Computed values

compound & space group & method & direct absorption onset at α = 1 μm⁻¹ [eV] & theoretical optical absorption onset relative to E$_g$ [eV] & direct absorption onset at α = 10 μm⁻¹ [eV] & coefficient of direct absorption for 589 nm light [per μm] & ideal PCE at 0.5 μm absorber thickness (direct transitions only) [%] \\
\hline
rhombohedral SrCo$_2$(AsO$_4$)$_2$ & No. 148 & r²SCAN+U shifted to the HSE06 gap & 4.18 & 0.43 & 5.46 & 0.00 & 0.0 \\
orthorhombic PbZn$_4$SiTeO$_{10}$ & No. 62 & r²SCAN shifted to the HSE06 gap & 4.41 & 0.31 & 4.74 & 0.00 & 0.0 \\
triclinic C$_{26}$H$_{36}$Cd$_2$N$_2$S$_6$ & No. 2 & r²SCAN+rVV10 shifted to the HSE06 gap & 3.58 & 0.01 & 4.01 & 0.00 & 0.9 \\
monoclinic C$_7$H$_6$BNO$_3$ & No. 14 & r²SCAN+rVV10 shifted to the HSE06 gap & 4.47 & 0.02 & 4.50 & 0.00 & 0.0 \\
CaCm2S4 & I-42d & r²SCAN shifted to the HSE06 gap & 3.11 & 0.22 & 3.46 & 0.00 & 3.8 \\
K2InAlSe4 & I-4 & r²SCAN+rVV10 shifted to the HSE06 gap & 2.99 & 0.13 & 3.78 & 0.00 & 4.6 \\
Mn2AtCl3 & P-3m1 & r²SCAN+U+rVV10 shifted to the HSE06 gap & 4.27 & 0.84 & 4.78 & 0.00 & 0.1 \\
orthorhombic MgBe$_2$H$_6$ & No. 72 & r²SCAN shifted to the HSE06 gap & 6.39 & 0.11 & 7.20 & 0.00 & 0.0 \\
tetragonal Rb$_3$SeF$_7$ & No. 127 & r²SCAN shifted to the HSE06 gap & 5.87 & 0.14 & 5.87 & 0.00 & 0.0 \\
rhombohedral TlBiCu$_2$Cl$_6$ & No. 148 & r²SCAN+rVV10 shifted to the HSE06 gap & 3.43 & 0.10 & 3.55 & 0.00 & 1.5 \\
monoclinic KAlGe$_2$O$_6$ & No. 15 & r²SCAN shifted to the HSE06 gap & 5.79 & 0.48 & 6.53 & 0.00 & 0.0 \\
triclinic Cu$_2$FeAsO$_6$ & No. 1 & r²SCAN+U shifted to the HSE06 gap & 2.84 & 0.12 & 2.84 & 0.00 & 6.2 \\